compound; symmetry; method; RI (long-wavelength limit); high-frequency dielectric constant ε∞; n at 589 nm; long-wavelength Δn; birefringence at 589 nm; threshold energy for direct absorption of 1 per micrometer [eV]
Cs8As2Te; #71; r2SCAN+rVV10 shifted to the HSE06 gap; 2.48; 6.13; 2.83; 0.065; 0.373; 1.50